Calculated properties

CsRbZnF5 [Pmmm] by r²SCAN -> volume of the conventional unit cell (8 atoms) 157.9 Å³, volume per atom 19.74 Å³
Ca2ZnGe2 [P4/mbm] by r²SCAN -> unit-cell volume (10 atoms) 224.0 Å³
NaAlTe2 [P-4m2] by PBEsol+D3(BJ) -> unit cell volume (4 atoms) 129.2 Å³
half-Heusler lithium zinc arsenide [F-43m] by PBEsol -> unit cell volume (Z = 4) 202.7 Å³
ordered Cd0.5Mg0.5BrI [Pmm2] by LDA -> unit cell volume 198.0 Å³, number of atoms in the cell 6, volume per atom 33.00 Å³
SrGaSn [P63/mmc] by MACE-MPA-0 (machine-learned potential) -> conventional cell volume (12 atoms) 341.3 Å³
Co5Al4Ge [P4/mmm] by r²SCAN -> unit cell volume (Z = 1) 115.0 Å³
YMn2Ge2 [I4/mmm] by r²SCAN -> conventional cell volume (Z = 2) 181.0 Å³
La3In4Al2 [C2/m] by r²SCAN -> volume of the unit cell 486.7 Å³, number of atoms in the cell 18
SnMoS2Se2 [Cm] by PBE+D3(BJ) -> unit cell volume (Z = 2) 251.4 Å³, volume per atom 20.95 Å³
tellurium dioxide (TeO2) [Fdd2] by r²SCAN -> unit cell volume 383.4 Å³, number of atoms in the cell 24
AuFeO2 [R-3m] by HSE06 -> unit cell volume (hexagonal axes, Z = 3) 149.6 Å³, volume per atom 12.47 Å³
C10H18 [P21/c] by r²SCAN+D3(BJ) -> unit-cell volume (Z = 2) 407.0 Å³, volume per atom 7.268 Å³
LuBiV2O8 [I-4] by AM05+U -> conventional cell volume 289.5 Å³, number of formula units Z 2, volume per atom 12.06 Å³
RuNb2O5 [P-1] by r²SCAN -> volume of the conventional unit cell (48 atoms) 672.0 Å³
CuScW2O8 [C2/c] by PET-OMat-S (machine-learned potential) -> unit cell volume 572.0 Å³, number of atoms in the cell 48
Ir3PtAl4 [Pmmm] by HSE06 -> volume of the unit cell (8 atoms) 108.9 Å³
CrNiAs [P-62m] by LDA -> unit-cell volume (9 atoms) 107.4 Å³, volume per atom 11.93 Å³
Hf3Nb2Se10 [I4/mmm] by r²SCAN -> volume of the conventional unit cell 674.5 Å³, number of atoms in the cell 30, volume per atom 22.48 Å³
Al4Te2SeS [P3m1] by r²SCAN+D3(BJ) -> cell volume 216.5 Å³, number of formula units Z 1, volume per atom 27.07 Å³
YTiO2S [P4/mmm] by PBE -> cell volume 73.26 Å³, number of formula units Z 1
Fe [Fm-3m] by LDA (remark: doubtful) -> unit cell volume 38.47 Å³, number of atoms in the cell 4
SrFe2Bi2 [I4/mmm] by PBEsol -> unit-cell volume (Z = 2) 232.6 Å³
GeSi4 [C2/m] by MACE-MPA-0 (machine-learned potential) -> cell volume 419.1 Å³, number of atoms in the cell 20